Formula & Theory & Remark & Vibrational entropy at 300 K [k_B per atom] & Zero-point energy [meV/atom] \\
\hline
amorphous In89Si11 oxide & r²SCAN+rVV10 & a learned potential made the glass & 2.61 & 65.1 \\
amorphous Ge–Te–Se (39 at.% Ge, 33 at.% Te and 28 at.% Se) & r²SCAN+rVV10 & a learned potential made the glass & 5.20 & 23.9 \\
amorphous Ag–Ge–Se–S (10 at.% Ag, 17 at.% Ge, 45 at.% Se and 28 at.% S) & r²SCAN+rVV10 & a learned potential made the glass & 4.68 & 30.9 \\
amorphous silicon lanthanum magnesium potassium oxide (La/(Si+La+Mg+K) = 0.22, Mg/(Si+La+Mg+K) = 0.08, K/(Si+La+Mg+K) = 0.06) & r²SCAN+rVV10 & a learned potential made the glass & 2.09 & 89.2 \\
amorphous (Zr$_{0.9}$Hf$_{0.1}$)O$_2$ & r²SCAN+rVV10 & a learned potential made the glass & 2.25 & 68.3 \\
amorphous hafnium tantalum silicon oxide (Ta/(Hf+Ta+Si) = 0.35, Si/(Hf+Ta+Si) = 0.25) & r²SCAN+rVV10 & a learned potential made the glass & 2.27 & 78.2 \\
amorphous ZrON (38.5 at.% Zr, 30.8 at.% O and 30.8 at.% N) & r²SCAN+rVV10 & a learned potential made the glass & 2.29 & 68.3 \\
amorphous silicon calcium aluminum oxide (Ca/(Si+Ca+Al) = 0.3, Al/(Si+Ca+Al) = 0.1) & r²SCAN+rVV10 & a learned potential made the glass & 1.91 & 92.2 \\
amorphous Ge–Se–S (24 at.% Ge, 60 at.% Se and 16 at.% S) & r²SCAN+rVV10 & a learned potential made the glass & 4.64 & 31.2 \\
amorphous Fe–Y–B (56 at.% Fe, 20 at.% Y and 24 at.% B) & r2SCAN & a learned potential made the glass & 3.31 & 47.1 \\
amorphous tantalum magnesium hafnium oxide (Mg/(Ta+Mg+Hf) = 0.37, Hf/(Ta+Mg+Hf) = 0.09) & r²SCAN+rVV10 & a learned potential made the glass & 2.32 & 71.5 \\
amorphous Co–Ta–B (82 at.% Co, 6 at.% Ta and 12 at.% B) & r2SCAN & a learned potential made the glass & 3.39 & 42.4 \\
amorphous Si$_3$C$_2$ (density 2.266 g/cm³) & r²SCAN+rVV10 & a learned potential made the glass & 1.62 & 87.1 \\
amorphous indium zinc zirconium oxide (Zn/(In+Zn+Zr) = 0.24, Zr/(In+Zn+Zr) = 0.21) & r²SCAN+rVV10 & a learned potential made the glass & 2.68 & 60.6 \\
amorphous Fe–Co–Cr–B (39 at.% Fe, 31 at.% Co, 10 at.% Cr and 20 at.% B) & r2SCAN & a learned potential made the glass & 3.03 & 48.3 \\
amorphous lanthanum silicon hafnium tantalum oxide (Si/(La+Si+Hf+Ta) = 0.2, Hf/(La+Si+Hf+Ta) = 0.14, Ta/(La+Si+Hf+Ta) = 0.05) & r²SCAN+rVV10 & a learned potential made the glass & 2.72 & 65.0 \\